Calculated properties

At the HSE06 hybrid DFT level, Sr2Ca2BiSbO (space group I4mm) shows a calculated E_gap of 1.36 eV.
At the HSE06 hybrid DFT level, GeBiSbTe4 (space group Cm) (biaxially strained by -2.4% in the (100) plane) shows a calculated E_gap of 0.36 eV. In experiments on unstrained GeBiSbTe4 (trigonal, R-3m), the band gap is 0.2 eV.
According to HSE06 hybrid DFT, Ac2CoSnO6 (space group C2/m) has a calculated E_gap of 3.90 eV.
According to r2SCAN meta-GGA, SmCr2B6 (space group Immm) (remark: 4f levels left out) has a calculated E_gap of 0.00 eV.